Calculated properties

W$_2$ScYN$_6$ [C2/c]
functional: r2SCAN shifted to the HSE06 gap
zero-frequency electronic refractive index: 2.56
ion-clamped dielectric constant: 6.56
index of refraction n for 589 nm light: 2.73
optical anisotropy Δn in the long-wavelength limit: 0.099
birefringence Δn at 589 nm: 0.135
Abbe's number: 11

V$_4$CuLiO$_{12}$ [C2]
functional: r2SCAN shifted to the HSE06 gap
zero-frequency electronic refractive index: 2.24
ion-clamped dielectric constant: 5.00
index of refraction n for 589 nm light: 2.53
optical anisotropy Δn in the long-wavelength limit: 0.153
birefringence Δn at 589 nm: 0.242
direct optical absorption onset E$_{onset}$ at 1 μm⁻¹: 2.26 eV

VTiO$_3$ [P1]
functional: r2SCAN+U shifted to the HSE06 gap
zero-frequency electronic refractive index: 3.07
ion-clamped dielectric constant: 9.41
index of refraction n for 589 nm light: 2.64
optical anisotropy Δn in the long-wavelength limit: 0.136
birefringence Δn at 589 nm: 0.062
direct optical absorption onset E$_{onset}$ at 1 μm⁻¹: 1.18 eV

Ti(HPO4)2·H2O [P21/c]
functional: r2SCAN+rVV10 shifted to the HSE06 gap
zero-frequency electronic refractive index: 1.74
ion-clamped dielectric constant: 3.03
index of refraction n for 589 nm light: 1.77
optical anisotropy Δn in the long-wavelength limit: 0.050
birefringence Δn at 589 nm: 0.057
Abbe's number: 30

ZrPuF$_7$ [P2$_1$]
functional: r2SCAN shifted to the HSE06 gap
zero-frequency electronic refractive index: 1.50
ion-clamped dielectric constant: 2.24
index of refraction n for 589 nm light: 1.51
optical anisotropy Δn in the long-wavelength limit: 0.010
birefringence Δn at 589 nm: 0.011
Abbe's number: 56

Cd$_2$Ba$_2$O$_2$TeS [P3m1]
functional: r2SCAN shifted to the HSE06 gap+SOC
zero-frequency electronic refractive index: 2.25
ion-clamped dielectric constant: 5.07
index of refraction n for 589 nm light: 2.39
optical anisotropy Δn in the long-wavelength limit: 0.137
birefringence Δn at 589 nm: 0.176
direct optical absorption onset E$_{onset}$ at 1 μm⁻¹: 2.73 eV

Bi$_2$Au$_2$K$_3$Rb [Pm]
functional: r2SCAN+rVV10 shifted to the HSE06 gap
zero-frequency electronic refractive index: 2.92
ion-clamped dielectric constant: 8.54
index of refraction n for 589 nm light: 4.51
optical anisotropy Δn in the long-wavelength limit: 0.773
birefringence Δn at 589 nm: 2.193
direct optical absorption onset E$_{onset}$ at 1 μm⁻¹: 1.79 eV

AgGdCaF$_6$ [P$\bar{6}$]
functional: r2SCAN shifted to the HSE06 gap
zero-frequency electronic refractive index: 1.62
ion-clamped dielectric constant: 2.62
index of refraction n for 589 nm light: 1.63
optical anisotropy Δn in the long-wavelength limit: 0.018
birefringence Δn at 589 nm: 0.019
Abbe's number: 76

InSbSe [Pm]
functional: r2SCAN+rVV10 shifted to the HSE06 gap
zero-frequency electronic refractive index: 2.92
ion-clamped dielectric constant: 8.52
index of refraction n for 589 nm light: 3.42
optical anisotropy Δn in the long-wavelength limit: 0.199
birefringence Δn at 589 nm: 0.397
direct optical absorption onset E$_{onset}$ at 1 μm⁻¹: 1.79 eV

KTlPb2Cl6 [R3]
functional: r2SCAN+rVV10 shifted to the HSE06 gap
zero-frequency electronic refractive index: 1.94
ion-clamped dielectric constant: 3.77
index of refraction n for 589 nm light: 2.01
optical anisotropy Δn in the long-wavelength limit: 0.040
birefringence Δn at 589 nm: 0.044
Abbe's number: 19

TlRbCs$_2$F$_4$ [P2/m]
functional: r2SCAN shifted to the HSE06 gap
zero-frequency electronic refractive index: 1.62
ion-clamped dielectric constant: 2.63
index of refraction n for 589 nm light: 1.64
optical anisotropy Δn in the long-wavelength limit: 0.005
birefringence Δn at 589 nm: 0.006
Abbe's number: 41

AlTcGe [I4mm]
functional: r2SCAN shifted to the HSE06 gap
zero-frequency electronic refractive index: 4.12
ion-clamped dielectric constant: 17.0
index of refraction n for 589 nm light: 4.82
optical anisotropy Δn in the long-wavelength limit: 0.233
birefringence Δn at 589 nm: 0.473
direct optical absorption onset E$_{onset}$ at 1 μm⁻¹: 1.73 eV